Calculated properties

La4RhPS2 in P2/m, monoclinic was studied in r2SCAN+rVV10, where its ΔHf equals -1.8 eV per atom.

AuSeO3 in P-1, triclinic was studied in r2SCAN+rVV10, where its ΔHf equals -0.5 eV per atom.

TaTiN in P31m was studied in MACE-MPA-0 (machine-learned potential), where its ΔHf equals -1.1 eV per atom.

Tl2NpF6 in Cmcm was studied in DFT (r2SCAN), where its ΔHf equals -3.1 eV per atom.

CaPd3B in P4mm, tetragonal was studied in AM05, where its ΔHf equals -0.5 eV per atom.

LaSc2AlN4 in Pmmm, orthorhombic was studied in rev-vdW-DF2 (remark: doubtful: it includes the strain energy of another functional's geometry), where its ΔHf equals -1.5 eV per atom.

In the lab, CaV2O6 (C2/m) shows a formation enthalpy of -2335.5 kJ/mol (298 K). Within DFT (r2SCAN), calcium metavanadate (CaV2O6) in C2/m, monoclinic is found to have a ΔHf of -2.8 eV per atom.

Ta3Si2 in P4/mbm, tetragonal was studied in PET-OMat-S (machine-learned potential), where its ΔHf equals -0.6 eV per atom.

Within MACE-MPA-0 (machine-learned potential), CuZnGaSe3 in Cm is found to have a ΔHf of -0.5 eV per atom.

Within r2SCAN+rVV10, HgGe2O5 in P-1, triclinic (remark: doubtful: it includes the strain energy of another functional's geometry) is found to have a ΔHf of -1.5 eV per atom.

Within optB86b-vdW, CuTe2Cl in Pcca, orthorhombic is found to have a ΔHf of -0.3 eV per atom.

CsBiOF4 in Pmma was studied in DFT (r2SCAN), where its ΔHf equals -2.2 eV per atom.

Ca2GaBiAs in P21/m, monoclinic was studied in r2SCAN+rVV10, where its ΔHf equals -0.8 eV per atom.

BaFeRuP2 in I-4m2, tetragonal was studied in DFT (r2SCAN), where its ΔHf equals -0.9 eV per atom.

GeSi3C3Sn in Pm, monoclinic was studied in DFT (PBEsol), where its ΔHf equals 0.3 eV per atom.

PtIr3Ge2 in P-6m2 was studied in LAK (remark: doubtful: it includes the strain energy of another functional's geometry), where its ΔHf equals 0.0 eV per atom.

Within DFT (r2SCAN), LuBiCd2O6 in R-3, rhombohedral is found to have a ΔHf of -1.8 eV per atom.

RbYbSb in P4/nmm was studied in r2SCAN+rVV10, where its ΔHf equals -0.9 eV per atom.

Within DFT (PBEsol), 2H-silver gallium oxide is found to have a ΔHf of -1.3 eV per atom.

PdScO2 in R-3m was studied in DFT (r2SCAN), where its ΔHf equals -2.4 eV per atom.

Within hybrid DFT (HSE06), Ag2ZnSiO4 in Pc is found to have a ΔHf of -1.5 eV per atom.

Within PET-OMat-S (machine-learned potential), La2AsSe in C2/c, monoclinic is found to have a ΔHf of -1.8 eV per atom.

As measured, Sc2S3 (Fddd) has a formation enthalpy of -1171.5 kJ/mol (298 K). Within DFT (PBEsol), scandium(III) sulfide (Sc2S3) in C2/m, monoclinic is found to have a ΔHf of -1.9 eV per atom.

Within DFT (r2SCAN), Li4TiSnO6 in C2 is found to have a ΔHf of -2.4 eV per atom.

Within DFT (r2SCAN), Nb6RhAu in Pm-3, cubic is found to have a ΔHf of -0.2 eV per atom.

V2Mo3Cr2 in C2/m, monoclinic was studied in DFT (r2SCAN), where its ΔHf equals 0.0 eV per atom.

W2Nb3C5 in P-6m2 was studied in WC (remark: doubtful: it includes the strain energy of another functional's geometry), where its ΔHf equals -0.2 eV per atom.

Within r2SCANh, LaWN3 in R3c is found to have a ΔHf of -1.2 eV per atom.

Mn7AuN2 in P4/mmm, tetragonal was studied in DFT (r2SCAN), where its ΔHf equals -0.4 eV per atom.

Within r2SCAN+U, Cu3Fe2(SeO3)6 in P21/c is found to have a ΔHf of -1.0 eV per atom.

Within DFT (r2SCAN), ScCd2 in P6/mmm is found to have a ΔHf of -0.3 eV per atom.

Na7BiO6 in R3 was studied in DFT (PBEsol), where its ΔHf equals -1.3 eV per atom.